Computed values

Q: What does HSE06+SOC give for electrons in BaLaMgSbO6 (F-43m)?
A: The absolute Seebeck coefficient S(T = 300 K) at doping level N = 1e+18 cm⁻³ is -460 uV/K and the absolute Seebeck coefficient S(T = 300 K) at doping level N = 1e+19 cm⁻³ is -284 uV/K.

Task: estimate the HSE06+SOC result for hole transport in Ga2CuAsSe2 (I-4m2, No. 119).
Answer: absolute Seebeck coefficient S(T = 300 K) at doping level N = 1e+18 cm⁻³ 451 uV/K, absolute Seebeck coefficient S(T = 300 K) at doping level N = 1e+19 cm⁻³ 269 uV/K, absolute Seebeck coefficient S(T = 300 K) at doping level N = 1e+20 cm⁻³ 128 uV/K and absolute Seebeck coefficient S(T = 300 K) at doping level N = 1e+21 cm⁻³ 47 uV/K

Task: estimate the r²SCAN+SOC result for hole transport in InCu4Tb (F-43m, No. 216) (remark: The undoped crystal's own electrons and holes change the coefficient by 10 μV/K or more up to 10²⁰ per cm³ at 300 K, up to 10²¹ at 600 K and up to 10²¹ at 900 K, and the second set's often at heavier doping and lower temperature too. Those values hang on the overlap, and on giving electrons and holes the same relaxation time. r2SCAN can close a real gap. In the DFT code and without spin-orbit coupling, HSE06 gives these bands no gap).
Answer: absolute Seebeck coefficient S(T = 300 K) at doping level N = 1e+18 cm⁻³ 12 uV/K, absolute Seebeck coefficient S(T = 300 K) at doping level N = 1e+19 cm⁻³ 15 uV/K, absolute Seebeck coefficient S(T = 300 K) at doping level N = 1e+20 cm⁻³ 38 uV/K and absolute Seebeck coefficient S(T = 300 K) at doping level N = 1e+21 cm⁻³ 58 uV/K

Task: estimate the r²SCAN+SOC result for free carriers (electrons) in KHCO3 (P2_1/c, No. 14).
Answer: absolute Seebeck coefficient S(T = 300 K) at doping level N = 1e+18 cm⁻³ -491 uV/K, absolute Seebeck coefficient S(T = 300 K) at doping level N = 1e+19 cm⁻³ -295 uV/K, absolute Seebeck coefficient S(T = 300 K) at doping level N = 1e+20 cm⁻³ -121 uV/K and absolute Seebeck coefficient S(T = 300 K) at doping level N = 1e+21 cm⁻³ -36 uV/K

Task: estimate the r²SCAN+SOC result for free carriers (electrons) in LiInI4O12 (P-1, No. 2).
Answer: absolute Seebeck coefficient S(T = 300 K) at doping level N = 1e+18 cm⁻³ -574 uV/K, absolute Seebeck coefficient S(T = 300 K) at doping level N = 1e+19 cm⁻³ -376 uV/K, absolute Seebeck coefficient S(T = 300 K) at doping level N = 1e+20 cm⁻³ -188 uV/K and absolute Seebeck coefficient S(T = 300 K) at doping level N = 1e+21 cm⁻³ -50 uV/K

Q: What does r²SCAN+SOC give for electrons in MgInAlF6 (P312)?
A: The absolute Seebeck coefficient S(T = 300 K) at doping level N = 1e+18 cm⁻³ is -586 uV/K, the absolute Seebeck coefficient S(T = 300 K) at doping level N = 1e+19 cm⁻³ is -389 uV/K, the absolute Seebeck coefficient S(T = 300 K) at doping level N = 1e+20 cm⁻³ is -200 uV/K and the absolute Seebeck coefficient S(T = 300 K) at doping level N = 1e+21 cm⁻³ is -63 uV/K.

Task: estimate the r²SCAN+SOC result for hole transport in ZrAg2Sr2S5 (C2/m, No. 12) (remark: The undoped crystal's own electrons and holes change the coefficient by 10 μV/K or more up to 10¹⁸ per cm³ at 600 K and up to 10¹⁹ at 900 K, and the second set's often at heavier doping and lower temperature too. Those values, of which some even have their sign reversed, hang on the gap, and on giving electrons and holes the same relaxation time. r2SCAN usually makes a gap too narrow. HSE06 gives these bands a gap of 1.16 eV).
Answer: absolute Seebeck coefficient S(T = 300 K) at doping level N = 1e+18 cm⁻³ 455 uV/K, absolute Seebeck coefficient S(T = 300 K) at doping level N = 1e+19 cm⁻³ 262 uV/K, absolute Seebeck coefficient S(T = 300 K) at doping level N = 1e+20 cm⁻³ 100 uV/K and absolute Seebeck coefficient S(T = 300 K) at doping level N = 1e+21 cm⁻³ 28 uV/K

Q: What does r²SCAN+SOC give for free carriers (electrons) in LiRbSO4 (P2_1/c, No. 14)?
A: The absolute Seebeck coefficient S(T = 300 K) at doping level N = 1e+18 cm⁻³ is -422 uV/K, the absolute Seebeck coefficient S(T = 300 K) at doping level N = 1e+19 cm⁻³ is -230 uV/K and the absolute Seebeck coefficient S(T = 300 K) at doping level N = 1e+20 cm⁻³ is -77 uV/K.

Task: estimate the r²SCAN+SOC result for free carriers (electrons) in ErAs (Fm-3m, No. 225) (remark: The undoped crystal's own electrons and holes change the coefficient by 10 μV/K or more up to 10²⁰ per cm³ at 300 K, up to 10²¹ at 600 K and up to 10²¹ at 900 K, and the second set's often at heavier doping and lower temperature too. Those values hang on the overlap, and on giving electrons and holes the same relaxation time. r2SCAN can close a real gap. In the DFT code and without spin-orbit coupling, HSE06 gives these bands no gap).
Answer: absolute Seebeck coefficient S(T = 300 K) at doping level N = 1e+18 cm⁻³ -7 uV/K, absolute Seebeck coefficient S(T = 300 K) at doping level N = 1e+19 cm⁻³ -8 uV/K, absolute Seebeck coefficient S(T = 300 K) at doping level N = 1e+20 cm⁻³ -9 uV/K and absolute Seebeck coefficient S(T = 300 K) at doping level N = 1e+21 cm⁻³ -12 uV/K

Task: estimate the HSE06+SOC result for free carriers (electrons) in NbAs2 (C2/m, No. 12).
Answer: absolute Seebeck coefficient S(T = 300 K) at doping level N = 1e+18 cm⁻³ -6 uV/K, absolute Seebeck coefficient S(T = 300 K) at doping level N = 1e+19 cm⁻³ -17 uV/K, absolute Seebeck coefficient S(T = 300 K) at doping level N = 1e+20 cm⁻³ -68 uV/K and absolute Seebeck coefficient S(T = 300 K) at doping level N = 1e+21 cm⁻³ -24 uV/K

Q: What does HSE06+SOC give for hole transport in SnNaP (P6_3mc, No. 186)?
A: The absolute Seebeck coefficient S(T = 300 K) at doping level N = 1e+18 cm⁻³ is 570 uV/K, the absolute Seebeck coefficient S(T = 300 K) at doping level N = 1e+19 cm⁻³ is 372 uV/K, the absolute Seebeck coefficient S(T = 300 K) at doping level N = 1e+20 cm⁻³ is 174 uV/K and the absolute Seebeck coefficient S(T = 300 K) at doping level N = 1e+21 cm⁻³ is 30 uV/K.

Q: What does r²SCAN+SOC give for hole transport in Bi2SmO4I (P4/mmm, No. 123)?
A: The absolute Seebeck coefficient S(T = 300 K) at doping level N = 1e+18 cm⁻³ is 618 uV/K, the absolute Seebeck coefficient S(T = 300 K) at doping level N = 1e+19 cm⁻³ is 420 uV/K, the absolute Seebeck coefficient S(T = 300 K) at doping level N = 1e+20 cm⁻³ is 222 uV/K and the absolute Seebeck coefficient S(T = 300 K) at doping level N = 1e+21 cm⁻³ is 57 uV/K.